Calculated properties

tetragonal VNi₁₅Al₄ in No. 123 by r2SCAN, from the Fermi surface => average Drude plasma frequency 2.44 eV
W3O5(PO4)2 in P21/c by r2SCAN+rVV10, from the Fermi surface => average Drude plasma frequency 2.72 eV
rhombohedral Ag₃CdIn₄ in No. 166 by r2SCAN+rVV10, from the Fermi surface => average Drude plasma frequency 8.49 eV